First-principles data

With PBEsol, we obtain for AlBiO<sub>4</sub> in #65 a conventional cell volume (12 atoms) of 135.2 Å³.
Calculations on Y2Mn4Co3C3 in C2/c with r²SCAN yield a unit cell volume (Z = 4) of 598.1 Å³.
Calculations on As<sub>2</sub>Cu<sub>3</sub>K<sub>3</sub> in #166 with SevenNet-0 (machine-learned potential) yield a unit cell volume (hexagonal axes) of 605.0 Å³ and a number of atoms in the cell of 24.
Calculations on InGaAlN3 in P3m1 with LAK yield a unit-cell volume of 76.62 Å³, a number of atoms in the cell of 6 and a volume per atom of 12.77 Å³.
Calculations on AlFeGe in #129 with r²SCAN yield a unit cell volume (Z = 2) of 84.54 Å³.
Calculations on C<sub>4</sub>H<sub>6</sub>S in #15 with rVV10 (remark: doubtful: two programs disagree under rVV10) yield a volume of the unit cell of 1347 Å³ and a number of formula units Z of 12.
With PET-OMat (a learned potential that was trained on PBE), at its own relaxed structure and not DFT's, we obtain for L12 IrMn<sub>3</sub> a unit cell volume of 50.48 Å³ and a number of atoms in the cell of 4.
With MACE-MPA-0+D3(BJ) (machine-learned potential), we obtain for Sr3Zr2O7 in I4/mmm a unit cell volume of 364.3 Å³, a number of formula units Z of 2 and a volume per atom of 15.18 Å³.
Calculations on MgPo in F-43m with PBEsol yield a conventional cell volume (Z = 4) of 291.0 Å³.
With vdW-DF2, we obtain for BrCl<sub>3</sub>H<sub>2</sub>O in #8 a unit cell volume of 315.6 Å³ and a number of atoms in the cell of 14.
With r2SCAN+rVV10, we obtain for NaNbSe<sub>2</sub> in #194 a unit-cell volume (8 atoms) of 161.1 Å³ and a volume per atom of 20.14 Å³.
With r²SCAN, we obtain for Nb<sub>6</sub>Si in #12 a volume of the conventional unit cell (140 atoms) of 2454 Å³.
With PET-OMat-S (machine-learned potential), we obtain for Au<sub>2</sub>CoPd<sub>3</sub>Sn<sub>8</sub> in #6 a unit-cell volume (Z = 1) of 307.9 Å³.
With r²SCAN, we obtain for CaIrSn<sub>2</sub> in #63 a cell volume V of 356.0 Å³ and a number of atoms in the cell of 16.
Calculations on Gd<sub>2</sub>Ni in #62 with PBE yield a conventional cell volume of 288.8 Å³ and a number of atoms in the cell of 12.
Calculations on Ge3SSe2 in Immm with PBEsol yield a unit-cell volume (12 atoms) of 247.5 Å³.
With HSE06, we obtain for LuO<sub>3</sub>V perovskite a unit-cell volume (Z = 4) of 218.6 Å³.
Calculations on TiNbO4 in R-3m with PBE yield a volume of the unit cell (hexagonal axes) of 179.7 Å³ and a number of formula units Z of 3.
Calculations on In8Al in I4/mmm with PET-OMat-S (machine-learned potential) yield a unit cell volume (Z = 2) of 479.4 Å³.
With r2SCAN+D3(BJ), we obtain for F<sub>4</sub>H<sub>4</sub>NSc in #140 (remark: doubtful) a cell volume V of 396.5 Å³ and a number of atoms in the cell of 40.
Calculations on Cu<sub>2</sub>GdInO<sub>4</sub> in #164 with r²SCAN yield a unit cell volume of 119.1 Å³, a number of atoms in the cell of 8 and a volume per atom of 14.89 Å³.
Calculations on IrMoSi in #216 with r²SCAN yield a unit-cell volume (Z = 4) of 198.2 Å³.
With r²SCAN, we obtain for As<sub>2</sub>Ca<sub>6</sub>CsKSi<sub>2</sub> in #160 a unit cell volume (hexagonal axes) of 1217 Å³ and a number of atoms in the cell of 36.
Calculations on CaNi5 in P6/mmm with r2SCAN+rVV10 yield a unit-cell volume (Z = 1) of 79.38 Å³.
With r2SCAN+rVV10, we obtain for 3R-CNb<sub>2</sub>S<sub>2</sub> a unit-cell volume (hexagonal axes) of 239.4 Å³ and a number of atoms in the cell of 15.
Calculations on Ba3SrTa2O9 in P-3m1 with PBEsol yield a cell volume V (Z = 1) of 231.3 Å³.
Calculations on B<sub>8</sub>Ba<sub>23</sub>HgO<sub>24</sub>Sb<sub>8</sub> in #156 with r²SCAN yield a cell volume (64 atoms) of 1583 Å³.
Calculations on β-cristobalite O<sub>2</sub>Si in #122 with PBEsol yield a volume of the conventional unit cell of 181.6 Å³ and a number of formula units Z of 4.
Calculations on CoO<sub>8</sub>S<sub>2</sub>Sr in #12 with HSE06 yield a volume of the conventional unit cell of 319.5 Å³ and a number of formula units Z of 2.
With PBE, we obtain for GeSi<sub>7</sub> in #215 a unit cell volume of 166.4 Å³, a number of formula units Z of 1 and a volume per atom of 20.80 Å³.
With r2SCAN+rVV10, we obtain for GeHg<sub>2</sub>O<sub>4</sub> in #70 a volume of the conventional unit cell of 802.5 Å³ and a number of formula units Z of 8.
Calculations on Cl<sub>3</sub>CrK in #15 with r2SCAN+U+rVV10 yield a volume of the conventional unit cell of 480.6 Å³ and a number of formula units Z of 4.